r2SCAN gives GdZrF7 (space group P21) an energy above hull of 23 meV/atom, a cohesive energy of 5.95 eV/atom and a density of 4.40 g/cm³.
r²SCAN+U predicts that RbZnPuF6 (space group Imma) has an energy above hull of 85 meV/atom and a density of 5.76 g/cm³.
r2SCAN predicts that Cu₂AgLiO₂ (space group No. 72) has an energy above hull of 78 meV/atom, a cohesive energy of 3.83 eV/atom and a density of 6.29 g/cm³.
r2SCAN gives YAg3Se3 (space group R-3) an energy above hull of 24 meV/atom, a cohesive energy of 3.75 eV/atom and a density of 6.47 g/cm³.
r²SCAN+rVV10 gives RbLaZnBr6 (space group P-31c) an energy above hull of 104 meV/atom, a cohesive energy of 3.46 eV/atom and a density of 3.91 g/cm³.
r2SCAN gives LiPuF6 (space group R-3) an energy above hull of 0.0 meV/atom, a cohesive energy of 4.64 eV/atom, a density of 5.50 g/cm³ and a formation energy with spin-orbit coupling of -3.427 eV/atom.
r²SCAN+rVV10 predicts that Cr₂SeS₃ (space group No. 156) has an energy above hull of 227 meV/atom, a cohesive energy of 3.89 eV/atom and a density of 4.34 g/cm³.
r²SCAN+rVV10 predicts that Rb₂GeO₂Se (space group No. 12) has an energy above hull of 51 meV/atom, a cohesive energy of 3.97 eV/atom and a density of 3.97 g/cm³.
r2SCAN predicts that Li2GaBS4 (space group I-4) has an energy above hull of 16 meV/atom, a cohesive energy of 4.04 eV/atom and a density of 2.65 g/cm³.
r²SCAN+rVV10 predicts that NpMg₂Rb₃Se₆ (space group No. 12) has an energy above hull of 58 meV/atom, a cohesive energy of 3.70 eV/atom, a density of 5.00 g/cm³ and a formation energy with spin-orbit coupling of -1.439 eV/atom.
r2SCAN predicts that OsBa₃O₇ (space group No. 127) has an energy above hull of 33 meV/atom, a cohesive energy of 5.33 eV/atom, a density of 6.79 g/cm³ and a formation energy with spin-orbit coupling of -2.228 eV/atom.
r²SCAN+rVV10 predicts that Dy4N2Te3 (space group P21/c) (remark: 4f levels left out) has an energy above hull of 3 meV/atom, a density of 7.65 g/cm³ and a formation energy with spin-orbit coupling of -1.842 eV/atom.
r²SCAN+rVV10 gives NpCeSr₂As₄ (space group No. 10) an energy above hull of 2 meV/atom, a cohesive energy of 4.60 eV/atom, a density of 6.30 g/cm³ and a formation energy with spin-orbit coupling of -1.428 eV/atom.
r2SCAN predicts that CuLaCa (space group No. 63) has an energy above hull of 19 meV/atom, a cohesive energy of 3.39 eV/atom and a density of 4.33 g/cm³.
r2SCAN predicts that CeLi₈Se₆ (space group No. 148) has an energy above hull of 20 meV/atom, a cohesive energy of 3.63 eV/atom and a density of 3.69 g/cm³.
r²SCAN+rVV10 gives C₁₂H₁₈N₈O₆ (space group No. 2) an energy above hull of 352 meV/atom, a cohesive energy of 4.52 eV/atom and a density of 1.62 g/cm³.
r2SCAN gives ZnCu₂SiSeS₃ (space group No. 8) an energy above hull of 10 meV/atom, a cohesive energy of 3.79 eV/atom and a density of 4.41 g/cm³.
r²SCAN+rVV10 gives AlKS₄ (space group No. 2) an energy above hull of 80 meV/atom, a cohesive energy of 3.77 eV/atom and a density of 2.14 g/cm³.
r2SCAN gives RuBa₃KO₆ (space group No. 167) an energy above hull of 0.0 meV/atom, a cohesive energy of 5.07 eV/atom and a density of 5.80 g/cm³.
r2SCAN predicts that AcGdO₃ (space group No. 62) has an energy above hull of 8 meV/atom, a cohesive energy of 6.87 eV/atom, a density of 8.68 g/cm³ and a formation energy with spin-orbit coupling of -3.650 eV/atom.
r²SCAN+rVV10 gives C₃H₉ClN₄O₇ (space group No. 2) an energy above hull of 550 meV/atom, a cohesive energy of 3.90 eV/atom and a density of 1.80 g/cm³.
r²SCAN+rVV10 predicts that LuCsP₂S₆ (space group No. 2) has an energy above hull of 0.0 meV/atom, a cohesive energy of 4.21 eV/atom and a density of 3.53 g/cm³.
r2SCAN predicts that ZnInGaSe2S2 (space group C2) has an energy above hull of 18 meV/atom, a cohesive energy of 3.33 eV/atom and a density of 4.59 g/cm³.
r²SCAN+U gives CuAg₃Li₃F₈ (space group No. 12) an energy above hull of 39 meV/atom and a density of 5.25 g/cm³.
r2SCAN gives Ti₃SrBa₂O₉ (space group No. 35) an energy above hull of 6 meV/atom, a cohesive energy of 6.45 eV/atom and a density of 5.70 g/cm³.
r2SCAN gives Li3SmDy2Se6 (space group C2/m) (remark: 4f levels left out) an energy above hull of 1 meV/atom and a density of 5.72 g/cm³.
r²SCAN+rVV10 gives C₂₄H₂₄I₂S₂Si₂ (space group No. 2) an energy above hull of 172 meV/atom, a cohesive energy of 4.85 eV/atom, a density of 1.84 g/cm³ and a formation energy with spin-orbit coupling of -0.037 eV/atom.
r²SCAN+rVV10 predicts that Rb2KInSb2 (space group Ibam) has an energy above hull of 0.0 meV/atom, a cohesive energy of 2.39 eV/atom, a density of 3.94 g/cm³ and a formation energy with spin-orbit coupling of -0.584 eV/atom.
r²SCAN+rVV10 predicts that C₂₈H₂₆Mn₂N₄O₁₀ (space group No. 2) has an energy above hull of 168 meV/atom, a cohesive energy of 5.13 eV/atom and a density of 1.74 g/cm³.
r²SCAN+U gives Sr₂CrCO₃F₅ (space group No. 14) an energy above hull of 0.0 meV/atom and a density of 3.98 g/cm³.
r²SCAN+rVV10 predicts that PaCuRbTe₃ (space group No. 63) has an energy above hull of 0.0 meV/atom, a cohesive energy of 4.20 eV/atom, a density of 6.34 g/cm³ and a formation energy with spin-orbit coupling of -0.973 eV/atom.
r²SCAN+rVV10 predicts that Tl2TiSb2Se6 (space group C2/m) has an energy above hull of 16 meV/atom, a cohesive energy of 3.48 eV/atom, a density of 6.28 g/cm³ and a formation energy with spin-orbit coupling of -0.593 eV/atom.